Simulation summary

MoMgO₄ (space group C2/m) was studied in DFT-r2SCAN, where its unit-cell volume (Z = 4) equals 460.3 Å³.

Within PET-MAD-S 1.6 (machine-learned potential), Ru₅MoSi₄ (space group P4/mmm) is found to have a unit-cell volume of 127.9 Å³, a number of formula units Z of 1 and a volume per atom of 12.79 Å³.

Within AM05, Pb2ZnS3 (space group C2/m) is found to have a unit-cell volume (12 atoms) of 275.8 Å³.

AlSn₃Ca₂ (space group Cm) was studied in r2SCAN+SOC, where its unit-cell volume (Z = 2) equals 322.0 Å³ and its volume per atom equals 26.84 Å³.

AlSbO₃S (space group P2₁/c) was studied in r2SCAN+rVV10, where its unit-cell volume (Z = 4) equals 312.7 Å³.

Within rev-vdW-DF2, BeS (space group P-3m1) is found to have a unit-cell volume (4 atoms) of 62.76 Å³.

Within MACE-MPA-0 (machine-learned potential), ULi₆O₆ (space group R-3m) is found to have a unit-cell volume (hexagonal axes) of 466.0 Å³ and a number of formula units Z of 3.

potarite (HgPd) was studied in DFT-PBE, where its unit-cell volume (2 atoms) equals 36.25 Å³ and its volume per atom equals 18.13 Å³.

Ti6MoCo5 (space group Immm) was studied in DFT-r2SCAN, where its unit-cell volume equals 328.6 Å³, its number of atoms in the cell equals 24 and its volume per atom equals 13.69 Å³.

Within PET-MAD-S 1.6+D3(BJ) (machine-learned potential), C34H20F4O2 (space group P-1) is found to have a unit-cell volume of 598.7 Å³ and a number of formula units Z of 1.

Within PET-OMat-S (machine-learned potential), Fe₂TiSc (space group P4/mmm) is found to have a unit-cell volume of 55.88 Å³ and a number of formula units Z of 1.

NiNb (space group P4/nmm) was studied in DFT-PBEsol, where its unit-cell volume (4 atoms) equals 56.50 Å³.

Al₂In₄P₃As₃ (space group Pmm2) was studied in DFT-PBEsol, where its unit-cell volume equals 299.0 Å³, its number of formula units Z equals 1 and its volume per atom equals 24.91 Å³.

Within DFT-r2SCAN, Ca₃O₂ (space group Cmcm) is found to have a unit-cell volume of 3237 Å³ and a number of formula units Z of 32.

MgZr2S4 (space group P2/m) was studied in DFT-PBEsol, where its unit-cell volume (Z = 1) equals 135.8 Å³.

NbNa₃Se₄ (space group I-43m) was studied in DFT (LDA), where its unit-cell volume equals 374.0 Å³, its number of atoms in the cell equals 16 and its volume per atom equals 23.38 Å³.

Pd₃HfSr₂Sb₄ (space group P-4m2) was studied in DFT-r2SCAN, where its unit-cell volume equals 244.2 Å³ and its number of atoms in the cell equals 10.

Within DFT-HSE06, Mo₂MgN₂S₂ (space group P-3m1) is found to have a unit-cell volume (Z = 1) of 98.28 Å³ and a volume per atom of 14.04 Å³.

Within r2SCAN+rVV10, Bi₁₀Se₃ (space group R-3m) is found to have a unit-cell volume (hexagonal axes, 39 atoms) of 1281 Å³.

Ru₃NiTi₄ (space group Pmmm) was studied in DFT-r2SCAN, where its unit-cell volume equals 113.7 Å³, its number of formula units Z equals 1 and its volume per atom equals 14.21 Å³.

BiTe₂ (space group P4/nmm) was studied in DFT-PBE, where its unit-cell volume (Z = 2) equals 192.3 Å³.

In₂Au (space group R3m) was studied in SevenNet-0 (machine-learned potential), where its unit-cell volume (hexagonal axes) equals 216.3 Å³ and its number of atoms in the cell equals 9.

Within BEEF-vdW, CoFe₂Ir₆Zr₃ (space group C2/m) is found to have a unit-cell volume (24 atoms) of 367.5 Å³ and a volume per atom of 15.31 Å³.

Within DFT (LDA), ZnCdSe₂ (space group P-4m2) is found to have a unit-cell volume of 96.84 Å³ and a number of formula units Z of 1.